crystal & theory & remark & refractive index at 1550 nm \\
\hline
amorphous Ge35Sb31Se25S9 & r2SCAN with HSE06's shift & a learned potential made the glass & 4.348 \\
amorphous Ge8In5Se87 & r2SCAN with HSE06's shift & a learned potential made the glass & 2.676 \\
amorphous As39Ge24Se37 & r2SCAN with HSE06's shift & a learned potential made the glass & 3.315 \\
a-As₃₃Te₃₉Se₂₈ & r2SCAN with HSE06's shift & a learned potential made the glass & 3.834 \\